First-principles data

Q: What does r²SCAN+U+rVV10 give for NiSb2O4 (P42/mbc)?
A: The net moment per formula unit is 0.00 μB.